Computed values

According to r2SCAN, monoclinic Sr2SbO2Se2 [C2/m] has a per-atom electron population of the occupied Se(4p) states of 4.9 and a centre of gravity of the occupied Se 4p states with respect to the Fermi energy of -2.87 eV. At the r2SCAN level, orthorhombic Sc2GaB2 [Cmmm] shows a per-atom electron population of the occupied B(2p) states of 2.6 and a centre of gravity of the occupied B 2p states with respect to the Fermi energy of -3.60 eV. At the r2SCAN+rVV10 level, Mg(ClO4)2·2H2O [C2/m] shows a per-atom electron population of the occupied H(1s) states of 0.3, a DOS-weighted average of E − E_VBM over occupied H 1s states of -6.56 eV, a per-atom electron population of the occupied Cl(3p) states of 1.4, a DOS-weighted average of E − E_VBM over occupied Cl 3p states of -7.27 eV, a per-atom electron population of the occupied O(2p) states of 4.8 and a DOS-weighted average of E − E_VBM over occupied O 2p states of -2.88 eV. According to r2SCAN, tetragonal Zr2FeNiSb2 [I-42d] has a per-atom electron population of the occupied Sb(5s) states of 1.5, a DOS-weighted average of E − E_VBM over occupied Sb 5s states of -10.09 eV, a per-atom electron population of the occupied Sb(5p) states of 3.7 and a DOS-weighted average of E − E_VBM over occupied Sb 5p states of -3.55 eV. At the r2SCAN+rVV10 level, tetragonal NaSrAcCl6 [P4_2nm] shows a per-atom electron population of the occupied Ac(6d) states of 1.5, a per-atom electron population of the occupied Ac(5f) states of 0.5, a DOS-weighted average of E − E_VBM over occupied Ac 5f states of -0.89 eV, a per-atom electron population of the occupied Cl(3p) states of 5.6 and a DOS-weighted average of E − E_VBM over occupied Cl 3p states of -0.95 eV. At the r2SCAN level, Ta6Cr5Al [Immm] shows a per-atom electron population of the occupied Ta(5d) states of 4.0, a centre of gravity of the occupied Ta 5d states with respect to the Fermi energy of -2.14 eV, a per-atom electron population of the occupied Cr(3d) states of 5.2, a centre of gravity of the occupied Cr 3d states with respect to the Fermi energy of -1.39 eV, a per-atom electron population of the occupied Al(3p) states of 2.4 and a centre of gravity of the occupied Al 3p states with respect to the Fermi energy of -3.10 eV. At the r2SCAN level, tetragonal LaAuAsO [P4/nmm] shows a per-atom electron population of the occupied As(4s) states of 1.7, a centre of gravity of the occupied As 4s states with respect to the Fermi energy of -11.03 eV, a per-atom electron population of the occupied As(4p) states of 3.8, a centre of gravity of the occupied As 4p states with respect to the Fermi energy of -2.99 eV, a per-atom electron population of the occupied O(2p) states of 4.7 and a centre of gravity of the occupied O 2p states with respect to the Fermi energy of -3.68 eV. According to r2SCAN, tetragonal Ba2NiZn4 [I4/mmm] has a per-atom electron population of the occupied Ba(5p) states of 6.0, a centre of gravity of the occupied Ba 5p states with respect to the Fermi energy of -14.22 eV, a per-atom electron population of the occupied Ni(3d) states of 9.1, a centre of gravity of the occupied Ni 3d states with respect to the Fermi energy of -2.06 eV, a per-atom electron population of the occupied Zn(3d) states of 10 and a centre of gravity of the occupied Zn 3d states with respect to the Fermi energy of -7.23 eV. According to r2SCAN, monoclinic Ag6SeF5 [C2/m] has a per-atom electron population of the occupied Ag(4d) states of 9.8, a centre of gravity of the occupied Ag 4d states with respect to the Fermi energy of -2.57 eV, a per-atom electron population of the occupied Se(4p) states of 4.6, a centre of gravity of the occupied Se 4p states with respect to the Fermi energy of -3.32 eV, a per-atom electron population of the occupied F(2p) states of 5.7 and a centre of gravity of the occupied F 2p states with respect to the Fermi energy of -4.18 eV. At the r2SCAN+rVV10 level, rhombohedral Li3Mg5PbBi3 [R3m] shows a per-atom electron population of the occupied Bi(6p) states of 4.9 and a DOS-weighted average of E − E_VBM over occupied Bi 6p states of -2.51 eV. At the r2SCAN level, monoclinic Ag2HgTcF8 [P2/m] shows a per-atom electron population of the occupied Ag(4d) states of 9.9, a DOS-weighted average of E − E_VBM over occupied Ag 4d states of -0.99 eV, a per-atom electron population of the occupied Hg(5d) states of 9.8, a DOS-weighted average of E − E_VBM over occupied Hg 5d states of -5.86 eV, a per-atom electron population of the occupied Tc(4d) states of 4.5 and a DOS-weighted average of E − E_VBM over occupied Tc 4d states of -3.57 eV. According to r2SCAN+rVV10, trigonal TlCdAsBr6 [P312] has a per-atom electron population of the occupied Tl(6s) states of 2.0, a DOS-weighted average of E − E_VBM over occupied Tl 6s states of -3.52 eV, a per-atom electron population of the occupied Tl(6p) states of 0.8, a per-atom electron population of the occupied Cd(4d) states of 10, a DOS-weighted average of E − E_VBM over occupied Cd 4d states of -7.65 eV and a per-atom electron population of the occupied As(4s) states of 2.0.